Simulation summary

## PuUK₂O₆ (space group #225)
r²SCAN+U results
total magnetic moment per atom: 0.40 μB/atom

## Sc3Zn4SnSi (space group P-6)
MS2 results
remark: doubtful: it includes the strain energy of another functional's geometry
mixing enthalpy with respect to P6̄2m Sc₃Zn₄Si₂ and P6̄2m Sc₃Zn₄Sn₂: 5.188 meV/atom

## MnLaBaS₄ (space group #63)
DFT-r2SCAN results
barycentre of the filled part of the Mn 3d band referenced to the Fermi energy: -3.67 eV
S 3p orbital occupancy per atom: 4.9
barycentre of the filled part of the S 3p band referenced to the Fermi energy: -2.79 eV

## CdSn₂S₃ (space group #139), I4mm order
DFT-HSE06 results
remark: doubtful: it includes the strain energy of another functional's geometry
total energy with respect to the I4/mmm-ordered phase: -0.010 meV/atom

## cubic Ag₃PO₄, on the r2SCAN structure
PBEsol-1/2 results
computed energy gap: 2.21 eV

## Ni₆NbSb (space group #25)
DFT-r2SCAN results
Sb 5p orbital occupancy per atom: 3.6
barycentre of the filled part of the Sb 5p band referenced to the Fermi energy: -5.46 eV

## ZnSnPb₂Te₄ (space group #12)
SevenNet-l3i5 (machine-learned potential) results
formation energy from the elements: -0.30 eV/atom

## rutile CrO2 (space group P42/mnm)
DFT-r2SCAN results
formation energy from the elements: -2.19 eV/atom
experiment: formation enthalpy = -143 kcal/mol

## AgMg₃Li (space group #63)
DFT-r2SCAN results
average Bader volume of Li: 3.9 Å³
average Bader volume of Mg: 13.2 Å³
average Bader volume of Ag: 52.2 Å³

## Nb2WMo2S10 (space group Cm)
r²SCAN+D3(BJ) results
volume per atom: 18.3 Å³/atom

## Yb2RuB6 (space group Pbam)
DFT-r2SCAN results
Yb 5d partial density of states at the Fermi level per eV per Yb atom: 0.18
Yb 4f partial density of states at the Fermi level per eV per Yb atom: 2.84
Ru 4d partial density of states at the Fermi level per eV per Ru atom: 0.34
B 2p partial density of states at the Fermi level per eV per B atom: 0.088

## Al₂Ru₃Si (100) surface (space group #65)
DFT-r2SCAN results
specific surface energy: 2.33 J/m^2

## Ga₂SrBa₂O₆ (space group #139)
DFT-r2SCAN results
volume per atom: 14.7 Å³/atom

## InCu₂SeS₂ (space group #9)
DFT-r2SCAN results
electronic density of states near the Fermi level (within about 0.4 eV): 0.473 states/eV per atom

## TaO₂(110)/CaAl₄O₇(100) junction
r²SCAN+rVV10 results
shortest film–substrate distance: 1.73 Å
interface dipole (ID): 1.35 eV

## AgNCO (space group #11), nickel-on-silver substitution (NiAg), 1 in 8
r²SCAN+rVV10 results
remark: doubtful: it includes the strain energy of another functional's geometry
substitution energy E_sub: 0.33 eV

## LuGdAs₂ (space group #166)
DFT-r2SCAN results
magnetic moment at the Gd site: 7.02 μB
magnetic moment at the As site: -0.05 μB

## Sn₄NiSr (space group #63)
DFT-r2SCAN results
crystal density: 6.99 g cm⁻³
E_hull (compound itself excluded from the hull): 68 meV/atom
crystal binding energy relative to isolated atoms: 3.55 eV/atom
DOS(E_F): 0.50 per eV per atom

## Li3Pm2YTe6 (space group C2/m)
r²SCAN+rVV10 results
formation energy from the elements: -1.53 eV/atom

## LaNi2GeSb (space group P4/nmm)
DFT-r2SCAN results
formation energy from the elements: -0.76 eV/atom

## ordered HgS₀.₅Te₀.₅ (space group #31), at 1.5 GPa
Stillinger-Weber (force field) results
lowest ω_opt(Γ) (< 0 if imaginary): 39.17 cm^-1

## ScPuI6 (space group C2/m)
r²SCAN+rVV10 results
hull distance: 48 meV/atom
crystal binding energy relative to isolated atoms: 3.46 eV/atom
crystal density: 5.12 g cm⁻³
ΔE_f with SOC: -1.275 eV/atom

## UAg₂K₂Te₄ (space group #12)
DFT-HSE06 results
computed energy gap: 1.13 eV

## Os₂PbO₆ (space group #162)
DFT-HSE06 results
formation energy from the elements: -1.00 eV/atom